Simulation summary

r2SCAN predicts that Mg2CuGa6 (space group C2/m, #12) has a calculated band gap of 0.00 eV.
r2SCAN predicts that Sc4Ga3Al (space group Pmm2) has a shear modulus of 45.5 GPa, a Young's modulus of 115 GPa, a Poisson ratio of 0.26, a density of 4.27 g/cm³, a hydrostatic bulk modulus of 78.6 GPa and a universal anisotropy index of 1.5.